Crystal; Symmetry; Functional; Result
Ba2InSbSe5; Cmc21; DFT-r2SCAN; "conventional cell volume 1102 Å³; number of formula units Z 4"
Mg2GeO4; Cmc21; MACE-MPA-0+D3(BJ) (machine-learned potential); "conventional cell volume 265.3 Å³; number of atoms in the cell 28"
CdHgTe2; P3m1, no. 156; Stillinger-Weber (force field); "conventional cell volume 135.4 Å³; number of formula units Z 1; volume per atom 33.84 Å³"
Ba6SbSe4; Cmcm, no. 63; r2SCAN+rVV10; "conventional cell volume 1716 Å³; number of formula units Z 4"
Hf2CoNi3Si4; C222, no. 21; PET-OMat-S (machine-learned potential); "conventional cell volume 269.7 Å³; number of atoms in the cell 20"
CuAu-type NaBi; -; PET-OMAD-S (machine-learned potential); "conventional cell volume 55.57 Å³; number of formula units Z 1"
Li8TiSnO8; Amm2, no. 38; DFT-PBEsol; "conventional cell volume 367.1 Å³; number of formula units Z 2"
C12H30I4N2; C2/m, no. 12; r2SCAN+D3(BJ)-ATM; conventional cell volume (96 atoms) 1097 Å³